First-principles data

Compound; Symmetry; Method; Result
LaSAt; C2/m; HSE06+D3(BJ); "unit-cell volume 412.6 Å³; number of atoms in the cell 12"
InGa2; R-3m; OFR2; "unit-cell volume (hexagonal axes) 200.0 Å³; number of formula units Z 3; volume per atom 22.22 Å³"
Ta2NbC3; I4/mmm; DFT (r2SCAN); "unit-cell volume 133.9 Å³; number of formula units Z 2"
RbBeSb; P2_13; DFT (r2SCAN); "unit-cell volume 346.1 Å³; number of atoms in the cell 12; volume per atom 28.84 Å³"
KAlWO5; P2_1/m; DFT (r2SCAN); "unit-cell volume 221.1 Å³; number of atoms in the cell 16"
CsTlCoBr4; P21/m; r2SCAN+U+rVV10; "unit-cell volume (Z = 2) 474.6 Å³; volume per atom 33.90 Å³"
FeB-type titanium monosilicide; -; r2SCAN+rVV10; "unit-cell volume (Z = 4) 117.3 Å³; volume per atom 14.66 Å³"
Cu2ZnGeTe2S2; Fmm2; hybrid DFT (HSE06); "unit-cell volume 735.3 Å³; number of atoms in the cell 32; volume per atom 22.98 Å³"